Simulation summary

HfCrSi2C4 (P3m1), same cell size and shape as HfMoSi2C4 by DFT-PBEsol (remark: without LO-TO splitting) → highest Γ-point phonon frequency 796 cm-1
Fe4Rh (I4/m) by DFT-r2SCAN → 3d-projected electron count per Fe site in the occupied bands 6.7, occupied Fe 3d band centre relative to EF -2.61 eV, 4d-projected electron count per Rh site in the occupied bands 8.4, occupied Rh 4d band centre relative to EF -3.03 eV
TlBS3 (Cc) by r²SCAN shifted to the HSE06 gap → calculated absorption edge offset above Eg 0.47 eV, direct absorption edge (α = 10 μm⁻¹) 3.28 eV, 589 nm absorption coefficient due to k-conserving transitions 0.00 per μm, ideal solar cell efficiency for a 0.5 μm thick absorber with direct absorption only 3.5 %
melt-quenched amorphous Zr0.51Ba0.28Ti0.21O1.72 by r²SCAN+rVV10 (remark: a learned potential made the glass; this method failed its lab check; its conductivities tend to be low) → thermal conductivity at 300 K from Allen-Feldman theory 0.734 W/(m K), thermal diffusivity at 300 K 0.336 mm²/s